DFT results

At the HSE06 level, Ga substituting for Al or In at the In$_{0.5}$Al$_{0.5}$As/InP(001) interface (1.43 × 10¹⁴ atoms per square centimeter) shows an energy relative to the main interface site (in place of In, in the interior of InP) of 0.03 eV, an energy relative to the main interface site (in place of In, in the third atomic layer of InP) of 0.00 eV, an energy relative to the main interface site (in place of In, in the first atomic layer of InP) of 0.01 eV and an energy relative to the main interface site (in place of Al, in the interior of In0.5Al0.5As) of 0.05 eV. At the r²SCAN+rVV10 level, K₃LuAs₂ (Ibam) shows a hole mass (along c) of 0.52 m_e, a hole mass (along a) of 2.3 m_e and a hole mass (along b) of 25 m_e. At the r2SCAN level, ScPb (P4/mmm) shows a formation energy of -0.43 eV/atom. According to r2SCAN, Cd$_{Zn}$ in orthorhombic Sr$_2$ZnS$_3$ (Pnma, no. 62) (1 out of 8) has a substitution energy of 0.52 eV.